Formula, Symmetry, Method, Atomic volume [Å3/atom]
Sr2MnZrO6, R-3, r²SCAN, 12